Simulation summary

* Sr5Ca3Mn6Fe2O24 [Pm, #6]: HSE06 hybrid DFT calculated single-spin-channel band gap 1.56 eV
* HoMn4Al8 [I4/mmm, #139], Cu as a dilute alloying solute: r2SCAN meta-GGA (remark: it replaces Mn) enthalpy of solution at saturation 0.09 eV, ΔV on adding the solute -1.3 Å³ per solute atom